Computed values

Q: What does r²SCAN+U give for ZnCoTeO6 (P-31c)?
A: The heat capacity at constant volume (50 K) is 19.8 J/(mol K), the heat capacity at constant volume (100 K) is 57.6 J/(mol K), the heat capacity at constant volume (200 K) is 121.5 J/(mol K), the heat capacity at constant volume (298 K) is 162.0 J/(mol K), the heat capacity at constant volume (600 K) is 204.3 J/(mol K) and the heat capacity at constant volume (1000 K) is 216.9 J/(mol K).

Task: estimate the r²SCAN+rVV10 result for MgIn2Te4 (R-3m).
Answer: heat capacity at constant volume (50 K) 85.4 J/(mol K), heat capacity at constant volume (100 K) 135.1 J/(mol K), heat capacity at constant volume (200 K) 162.4 J/(mol K), heat capacity at constant volume (298 K) 168.7 J/(mol K), heat capacity at constant volume (600 K) 172.9 J/(mol K) and heat capacity at constant volume (1000 K) 174.3 J/(mol K)

Q: What does r2SCAN give for BiRuTe (P2_1/c)?
A: The heat capacity at constant volume (50 K) is 25.2 J/(mol K), the heat capacity at constant volume (100 K) is 51.9 J/(mol K), the heat capacity at constant volume (200 K) is 67.5 J/(mol K), the heat capacity at constant volume (298 K) is 71.4 J/(mol K), the heat capacity at constant volume (600 K) is 74.1 J/(mol K) and the heat capacity at constant volume (1000 K) is 74.4 J/(mol K).

Task: estimate the r²SCAN+U result for BaSn2VF8 (P-1).
Answer: heat capacity at constant volume (50 K) 74 J/(mol K), heat capacity at constant volume (100 K) 157 J/(mol K), heat capacity at constant volume (200 K) 240 J/(mol K), heat capacity at constant volume (298 K) 269 J/(mol K), heat capacity at constant volume (600 K) 290 J/(mol K) and heat capacity at constant volume (1000 K) 296 J/(mol K)

Q: What does r²SCAN+rVV10 give for Ba4Bi2O (I4mm)?
A: The heat capacity at constant volume (50 K) is 107.1 J/(mol K), the heat capacity at constant volume (100 K) is 145.6 J/(mol K), the heat capacity at constant volume (200 K) is 165.2 J/(mol K), the heat capacity at constant volume (298 K) is 170.1 J/(mol K), the heat capacity at constant volume (600 K) is 173.6 J/(mol K) and the heat capacity at constant volume (1000 K) is 174.3 J/(mol K).

Q: What does r²SCAN+U give for SmCu3Fe4O12 (Im-3)?
A: The heat capacity at constant volume (50 K) is 40 J/(mol K), the heat capacity at constant volume (100 K) is 136 J/(mol K), the heat capacity at constant volume (200 K) is 296 J/(mol K), the heat capacity at constant volume (298 K) is 380 J/(mol K), the heat capacity at constant volume (600 K) is 464 J/(mol K) and the heat capacity at constant volume (1000 K) is 486 J/(mol K).

Q: What does r2SCAN give for Na3Ca3InP4 (P63mc)?
A: The heat capacity at constant volume (50 K) is 77 J/(mol K), the heat capacity at constant volume (100 K) is 168 J/(mol K), the heat capacity at constant volume (200 K) is 236 J/(mol K), the heat capacity at constant volume (298 K) is 256 J/(mol K), the heat capacity at constant volume (600 K) is 270 J/(mol K) and the heat capacity at constant volume (1000 K) is 273 J/(mol K).

Task: estimate the r2SCAN result for Ge2B2O5 (P1).
Answer: heat capacity at constant volume (50 K) 23.4 J/(mol K), heat capacity at constant volume (100 K) 57.6 J/(mol K), heat capacity at constant volume (200 K) 106.2 J/(mol K), heat capacity at constant volume (298 K) 139.5 J/(mol K), heat capacity at constant volume (600 K) 190.8 J/(mol K) and heat capacity at constant volume (1000 K) 210.6 J/(mol K)

Q: What does r2SCAN give for Tb2O2S (P-3m1)?
A: The heat capacity at constant volume (50 K) is 20.5 J/(mol K), the heat capacity at constant volume (100 K) is 52.0 J/(mol K), the heat capacity at constant volume (200 K) is 89.5 J/(mol K), the heat capacity at constant volume (298 K) is 105.5 J/(mol K), the heat capacity at constant volume (600 K) is 119.5 J/(mol K) and the heat capacity at constant volume (1000 K) is 122.5 J/(mol K).

Q: What does r²SCAN+rVV10 give for Ca3GeSe4 (Pmm2)?
A: The heat capacity at constant volume (50 K) is 69.6 J/(mol K), the heat capacity at constant volume (100 K) is 140.0 J/(mol K), the heat capacity at constant volume (200 K) is 180.8 J/(mol K), the heat capacity at constant volume (298 K) is 190.4 J/(mol K), the heat capacity at constant volume (600 K) is 197.6 J/(mol K) and the heat capacity at constant volume (1000 K) is 198.4 J/(mol K).

Task: estimate the r2SCAN result for double perovskite LiSr2ReO6 (I4/m).
Answer: heat capacity at constant volume (50 K) 44 J/(mol K), heat capacity at constant volume (100 K) 96 J/(mol K), heat capacity at constant volume (200 K) 161 J/(mol K), heat capacity at constant volume (298 K) 196 J/(mol K), heat capacity at constant volume (600 K) 232 J/(mol K) and heat capacity at constant volume (1000 K) 243 J/(mol K)

Task: estimate the r2SCAN result for orthorhombic GdInO3.
Answer: heat capacity at constant volume (50 K) 21.5 J/(mol K), heat capacity at constant volume (100 K) 49.0 J/(mol K), heat capacity at constant volume (200 K) 85.0 J/(mol K), heat capacity at constant volume (298 K) 102.5 J/(mol K), heat capacity at constant volume (600 K) 118.0 J/(mol K) and heat capacity at constant volume (1000 K) 122.5 J/(mol K)

Q: What does r2SCAN give for Li3Sr2TaN4 (Pnnm)?
A: The heat capacity at constant volume (50 K) is 35 J/(mol K), the heat capacity at constant volume (100 K) is 83 J/(mol K), the heat capacity at constant volume (200 K) is 155 J/(mol K), the heat capacity at constant volume (298 K) is 193 J/(mol K), the heat capacity at constant volume (600 K) is 232 J/(mol K) and the heat capacity at constant volume (1000 K) is 243 J/(mol K).

Task: estimate the r2SCAN result for ZrGe2O6 (P-31m).
Answer: heat capacity at constant volume (50 K) 12.6 J/(mol K), heat capacity at constant volume (100 K) 47.7 J/(mol K), heat capacity at constant volume (200 K) 117.9 J/(mol K), heat capacity at constant volume (298 K) 159.3 J/(mol K), heat capacity at constant volume (600 K) 204.3 J/(mol K) and heat capacity at constant volume (1000 K) 216.9 J/(mol K)

Task: estimate the r2SCAN result for ZnScAlO4 (Imma).
Answer: heat capacity at constant volume (50 K) 10.5 J/(mol K), heat capacity at constant volume (100 K) 39.2 J/(mol K), heat capacity at constant volume (200 K) 94.5 J/(mol K), heat capacity at constant volume (298 K) 127.4 J/(mol K), heat capacity at constant volume (600 K) 160.3 J/(mol K) and heat capacity at constant volume (1000 K) 169.4 J/(mol K)

Q: What does r2SCAN give for CuNb2O6 (C2)?
A: The heat capacity at constant volume (50 K) is 20.7 J/(mol K), the heat capacity at constant volume (100 K) is 66.6 J/(mol K), the heat capacity at constant volume (200 K) is 136.8 J/(mol K), the heat capacity at constant volume (298 K) is 171.9 J/(mol K), the heat capacity at constant volume (600 K) is 207.9 J/(mol K) and the heat capacity at constant volume (1000 K) is 217.8 J/(mol K).

Q: What does r²SCAN+rVV10 give for NaSnP (P6_3mc)?
A: The heat capacity at constant volume (50 K) is 26.1 J/(mol K), the heat capacity at constant volume (100 K) is 47.7 J/(mol K), the heat capacity at constant volume (200 K) is 64.8 J/(mol K), the heat capacity at constant volume (298 K) is 69.9 J/(mol K), the heat capacity at constant volume (600 K) is 73.5 J/(mol K) and the heat capacity at constant volume (1000 K) is 74.4 J/(mol K).

Q: What does r2SCAN give for KZnBe3F9 (P-6c2)?
A: The heat capacity at constant volume (50 K) is 56 J/(mol K), the heat capacity at constant volume (100 K) is 126 J/(mol K), the heat capacity at constant volume (200 K) is 211 J/(mol K), the heat capacity at constant volume (298 K) is 259 J/(mol K), the heat capacity at constant volume (600 K) is 318 J/(mol K) and the heat capacity at constant volume (1000 K) is 337 J/(mol K).

Q: What does r2SCAN give for Ta2FeB2 (P4/mbm)?
A: The heat capacity at constant volume (50 K) is 14.0 J/(mol K), the heat capacity at constant volume (100 K) is 44.0 J/(mol K), the heat capacity at constant volume (200 K) is 78.5 J/(mol K), the heat capacity at constant volume (298 K) is 96.5 J/(mol K), the heat capacity at constant volume (600 K) is 116.0 J/(mol K) and the heat capacity at constant volume (1000 K) is 121.5 J/(mol K).

Task: estimate the r2SCAN result for Cs2LiVO4 (Cmc2_1).
Answer: heat capacity at constant volume (50 K) 56.8 J/(mol K), heat capacity at constant volume (100 K) 92.8 J/(mol K), heat capacity at constant volume (200 K) 134.4 J/(mol K), heat capacity at constant volume (298 K) 157.6 J/(mol K), heat capacity at constant volume (600 K) 184.8 J/(mol K) and heat capacity at constant volume (1000 K) 193.6 J/(mol K)

Q: What does r²SCAN+rVV10 give for Rb2LiRhBr6 (P-3m1)?
A: The heat capacity at constant volume (50 K) is 124 J/(mol K), the heat capacity at constant volume (100 K) is 190 J/(mol K), the heat capacity at constant volume (200 K) is 230 J/(mol K), the heat capacity at constant volume (298 K) is 240 J/(mol K), the heat capacity at constant volume (600 K) is 247 J/(mol K) and the heat capacity at constant volume (1000 K) is 249 J/(mol K).

Q: What does r2SCAN give for LiInW2O8 (C2/c)?
A: The heat capacity at constant volume (50 K) is 34 J/(mol K), the heat capacity at constant volume (100 K) is 90 J/(mol K), the heat capacity at constant volume (200 K) is 174 J/(mol K), the heat capacity at constant volume (298 K) is 221 J/(mol K), the heat capacity at constant volume (600 K) is 272 J/(mol K) and the heat capacity at constant volume (1000 K) is 289 J/(mol K).

Q: What does r²SCAN+U give for BaFe2(PO4)2 (P1)?
A: The heat capacity at constant volume (50 K) is 40 J/(mol K), the heat capacity at constant volume (100 K) is 101 J/(mol K), the heat capacity at constant volume (200 K) is 179 J/(mol K), the heat capacity at constant volume (298 K) is 225 J/(mol K), the heat capacity at constant volume (600 K) is 286 J/(mol K) and the heat capacity at constant volume (1000 K) is 309 J/(mol K).

Q: What does r2SCAN give for BaCu2F7 (C2/c)?
A: The heat capacity at constant volume (50 K) is 45 J/(mol K), the heat capacity at constant volume (100 K) is 112 J/(mol K), the heat capacity at constant volume (200 K) is 187 J/(mol K), the heat capacity at constant volume (298 K) is 216 J/(mol K), the heat capacity at constant volume (600 K) is 240 J/(mol K) and the heat capacity at constant volume (1000 K) is 246 J/(mol K).